Simulation summary

1. ZnS (zinc sulfide) in P3m1, no. 156: DFT-r2SCAN electron effective mass for density of states calculations 0.20 m_0, effective density of states for electrons at T = 300 K 2.3e+18 cm^-3, energy offset of the second conduction band from the first 0.04 eV, effective mass (holes) 1.3 m_0, hole density-of-states effective mass 1.8 m_0, N$_{V}$ (300 K) 6e+19 cm^-3 [lab value: ZnS (phase not stated): hole mass 0.58 m_e (300 K, zincblende and wurtzite not distinguished)]
2. Cs$_{2}$K$_{2}$CdAs$_{2}$ in R$\bar{3}$m, no. 166: r2SCAN+rVV10 As quadrupolar coupling magnitude 76.1 MHz, maximum arsenic nuclear quadrupole resonance (NQR) frequency 38.1 MHz
3. FePdAl$_{2}$ in P4/mmm, no. 123, (110) surface plane, 6.2 Å slab: DFT-r2SCAN N(E) within ~0.2 eV of E$_{F}$ 0.484 states/eV per atom, spin polarisation of the electronic states near the Fermi level -35.03 %, maximum local spin moment 2.266 μ_B
4. BaSn$_{5}$ in P6/mmm, no. 191: r2SCAN, corrected for spin-orbit coupling formation energy per atom -0.28 eV atom⁻¹
5. PtCuAgZn in P4mm: HSE03+SOC V/N 14.6 Å³/atom
6. ZrPdPt in Cmcm, no. 63: DFT-r2SCAN density of electronic states at ε$_{F}$ 0.51 per eV per atom
7. Zn2WO5 in Pc: DFT-r2SCAN V/N 12.0 Å³/atom
8. Al$_{7}$NSb$_{6}$ in I$\bar{4}$m2, no. 119: DFT-r2SCAN electron band mass 0.30 m_0